Calculated properties

Rh5Co (space group P4/mmm, No. 123) was studied in PBEsol, where its unit-cell volume equals 78.18 Å³ and its number of atoms in the cell equals 6.

HfNbC2 (space group P4/mmm) was studied in PET-OMAD-S (machine-learned potential), where its unit-cell volume equals 46.28 Å³, its number of atoms in the cell equals 4 and its volume per atom equals 11.57 Å³.

Within r2SCAN, KGaGe (space group P4/nmm, No. 129) is found to have a unit-cell volume (Z = 2) of 154.0 Å³.

Ga2Al2P3As (space group Amm2, No. 38) was studied in PBE, where its unit-cell volume equals 344.4 Å³ and its number of formula units Z equals 2.